{"compound": "Mg3Rh5Si6", "space_group": "Pmmn", "method": "DFT-r2SCAN", "resistivity times mean free path along worst axis [×10⁻¹⁶ Ω m²]": 121}
{"compound": "MnFe", "space_group": "Pmmn", "method": "DFT-r2SCAN", "resistivity times mean free path along worst axis [×10⁻¹⁶ Ω m²]": 66.0}
{"compound": "La3In", "space_group": "P6_3/mmc", "method": "DFT-r2SCAN", "resistivity times mean free path along worst axis [×10⁻¹⁶ Ω m²]": 33.0, "spin polarisation of current [%]": -19}
{"compound": "MgPd4In", "space_group": "Cmmm", "method": "DFT-r2SCAN", "resistivity times mean free path along worst axis [×10⁻¹⁶ Ω m²]": 11.8}
{"compound": "Pd2Pt2Cu3", "space_group": "C2/m", "method": "DFT-r2SCAN", "resistivity times mean free path along worst axis [×10⁻¹⁶ Ω m²]": 13.9}
{"compound": "Ba2NiPt6Si", "space_group": "R-3m", "method": "DFT-r2SCAN", "resistivity times mean free path along worst axis [×10⁻¹⁶ Ω m²]": 103}
{"compound": "TaNi2Pd", "space_group": "I4/mmm", "method": "DFT-r2SCAN", "resistivity times mean free path along worst axis [×10⁻¹⁶ Ω m²]": 15.7}
{"compound": "Ir4ZnAl3", "space_group": "R-3m", "method": "DFT-r2SCAN", "resistivity times mean free path along worst axis [×10⁻¹⁶ Ω m²]": 20.0}
{"compound": "Ba2Y2Bi2S", "space_group": "I4/mmm", "method": "r2SCAN+rVV10", "resistivity times mean free path along worst axis [×10⁻¹⁶ Ω m²]": 46.2}
{"compound": "NbZnGa", "space_group": "P4/nmm", "method": "DFT-r2SCAN", "resistivity times mean free path along worst axis [×10⁻¹⁶ Ω m²]": 39.3}
{"compound": "SrAu2Zn", "space_group": "Pnma", "method": "DFT-r2SCAN", "resistivity times mean free path along worst axis [×10⁻¹⁶ Ω m²]": 26.2}
{"compound": "Ti6MoFe5", "space_group": "Cmmm", "method": "DFT-r2SCAN", "resistivity times mean free path along worst axis [×10⁻¹⁶ Ω m²]": 15.5, "spin polarisation of current [%]": -25}
{"compound": "Cu5Ge2", "space_group": "Cmcm", "method": "DFT-r2SCAN", "resistivity times mean free path along worst axis [×10⁻¹⁶ Ω m²]": 13.0}
{"compound": "Ti2NbPt", "space_group": "Ama2", "method": "DFT-r2SCAN", "resistivity times mean free path along worst axis [×10⁻¹⁶ Ω m²]": 19.1}
{"compound": "MgFe2Pd8", "space_group": "C2/m", "method": "DFT-r2SCAN", "resistivity times mean free path along worst axis [×10⁻¹⁶ Ω m²]": 19.5, "spin polarisation of current [%]": 57}
{"compound": "HfIr6Ga5", "space_group": "Immm", "method": "DFT-r2SCAN", "resistivity times mean free path along worst axis [×10⁻¹⁶ Ω m²]": 30.3}
{"compound": "Co8Au", "space_group": "I4/mmm", "method": "DFT-r2SCAN", "resistivity times mean free path along worst axis [×10⁻¹⁶ Ω m²]": 9.40, "spin polarisation of current [%]": 60}
{"compound": "Sr2Pt5Si3", "space_group": "Ibam", "method": "DFT-r2SCAN", "resistivity times mean free path along worst axis [×10⁻¹⁶ Ω m²]": 45.5}
{"compound": "TiCrAlC", "space_group": "P-3m1", "method": "DFT-r2SCAN", "resistivity times mean free path along worst axis [×10⁻¹⁶ Ω m²]": 82.7}
{"compound": "Mg3In", "space_group": "P6_3/mmc", "method": "DFT-r2SCAN", "resistivity times mean free path along worst axis [×10⁻¹⁶ Ω m²]": 10.9}
{"compound": "Sc3MgC", "space_group": "P6_3/mmc", "method": "DFT-r2SCAN", "resistivity times mean free path along worst axis [×10⁻¹⁶ Ω m²]": 60.4, "spin polarisation of current [%]": -53}
{"compound": "K2NiF4-type Sr2FeO4", "method": "r2SCAN+U", "resistivity times mean free path along worst axis [×10⁻¹⁶ Ω m²]": 434, "spin polarisation of current [%]": 100}
{"compound": "Ca2Cu3ZnSi4", "space_group": "P-4m2", "method": "DFT-r2SCAN", "resistivity times mean free path along worst axis [×10⁻¹⁶ Ω m²]": 21.3}
{"compound": "LaRh2As", "space_group": "Cmcm", "method": "DFT-r2SCAN", "resistivity times mean free path along worst axis [×10⁻¹⁶ Ω m²]": 39.2}